Calculated properties

With r2SCAN + spin-orbit coupling, we obtain for n-type carriers in La5GaTe8 (lanthanum gallium telluride) [I-4, No. 82] (remark: The undoped crystal's own electrons and holes change the coefficient by 10 μV/K or more up to 10¹⁸ per cm³ at 900 K, and the second set's often at heavier doping and lower temperature too. Those values hang on the gap, and on giving electrons and holes the same relaxation time. r2SCAN usually makes a gap too narrow. HSE06 gives these bands a gap of 1.38 eV) a Seebeck coefficient S at T = 900 K and doping concentration 1e+18 cm⁻³ of -637 μV K⁻¹, a Seebeck coefficient S at T = 900 K and doping concentration 1e+19 cm⁻³ of -475 μV K⁻¹, a Seebeck coefficient S at T = 900 K and doping concentration 1e+20 cm⁻³ of -290 μV K⁻¹ and a Seebeck coefficient S at T = 900 K and doping concentration 1e+21 cm⁻³ of -149 μV K⁻¹.